At the r2SCAN meta-GGA level, face-centered cubic Pd shows a volume of the conventional unit cell (4 atoms) of 59.94 Å³ and a volume per atom of 14.99 Å³.
According to r2SCAN+rVV10, Al2Br8Ca [C2/m, monoclinic] has a volume of the conventional unit cell (22 atoms) of 723.1 Å³.
According to DFT (PBEsol), Ga2LaPt [Cmmm, orthorhombic] has a volume of the conventional unit cell of 332.4 Å³, a number of atoms in the cell of 16 and a volume per atom of 20.78 Å³.
According to HSE06 hybrid DFT, Ag2CuO [C2/m, monoclinic] has a volume of the conventional unit cell of 224.5 Å³ and a number of atoms in the cell of 16.
At the DFT-LDA level, Co2In2Sr [I4/mmm, tetragonal] shows a volume of the conventional unit cell of 191.1 Å³, a number of formula units Z of 2 and a volume per atom of 19.11 Å³.
At the HSEsol level, InAl3N4 [Pmn21] shows a volume of the conventional unit cell of 180.8 Å³ and a number of formula units Z of 2.
At the DFT (PBE) level, ordered In0.75Ga0.25Se [I422, tetragonal] shows a volume of the conventional unit cell of 450.1 Å³ and a number of atoms in the cell of 16.
At the DFT (PBEsol) level, CoGa3Ni2 [P4/mmm, tetragonal] shows a volume of the conventional unit cell of 70.37 Å³ and a number of formula units Z of 1.
At the r2SCAN meta-GGA level, Pt3Te2Se4 [C2/m] shows a volume of the conventional unit cell of 454.5 Å³ and a number of atoms in the cell of 18.
According to PET-OMat-S (machine-learned potential), CoIr2Ru [Cm, monoclinic] has a volume of the conventional unit cell (Z = 2) of 108.1 Å³.
According to MACE-MPA-0 (machine-learned potential), O5TiW [Amm2, orthorhombic] has a volume of the conventional unit cell of 190.0 Å³ and a number of atoms in the cell of 14.
According to BEEF-vdW, PtS6SnW [Cm, monoclinic] has a volume of the conventional unit cell of 417.0 Å³ and a number of atoms in the cell of 18.
At the DFT (PBEsol) level, ordered CdSi0.5Ge0.5As2 [I-4, tetragonal] shows a volume of the conventional unit cell of 388.7 Å³, a number of atoms in the cell of 16 and a volume per atom of 24.30 Å³.
According to r2SCAN meta-GGA, AgF4Li [C2/c, monoclinic] has a volume of the conventional unit cell of 287.3 Å³ and a number of formula units Z of 4.
According to SevenNet-0 (machine-learned potential), I6LiNaO16 [P-4, tetragonal] has a volume of the conventional unit cell of 397.8 Å³ and a number of formula units Z of 1.
According to r2SCAN meta-GGA, hexagonal Ga2S3 has a volume of the conventional unit cell (30 atoms) of 658.8 Å³.
According to r2SCAN meta-GGA, Nd6O12W [R-3, rhombohedral] has a volume of the conventional unit cell (hexagonal axes, 57 atoms) of 866.4 Å³ and a volume per atom of 15.20 Å³.
According to r2SCAN meta-GGA, Ba2O4Ti [P21/c, monoclinic] has a volume of the conventional unit cell of 497.6 Å³, a number of formula units Z of 4 and a volume per atom of 17.77 Å³.
According to MS2, AlN [Fm-3m] has a volume of the conventional unit cell (Z = 4) of 66.15 Å³ and a volume per atom of 8.268 Å³.
At the CHGNet 0.3.0 (machine-learned potential) level, Cr2IrO8Sb [Cmmm, orthorhombic] shows a volume of the conventional unit cell (24 atoms) of 264.8 Å³.
According to r2SCAN meta-GGA, B2 CuSc has a volume of the conventional unit cell of 33.94 Å³ and a number of atoms in the cell of 2.
At the HSE06+D3 level, Sb2Te3 [Pnma, orthorhombic] shows a volume of the conventional unit cell of 611.0 Å³ and a number of atoms in the cell of 20.
According to r2SCAN+rVV10, AgAsMoO6 [Pna21, orthorhombic] has a volume of the conventional unit cell of 466.9 Å³ and a number of atoms in the cell of 36.
According to r2SCAN+rVV10, Rb2PtH3I3 [P31m] has a volume of the conventional unit cell of 259.7 Å³ and a number of atoms in the cell of 9.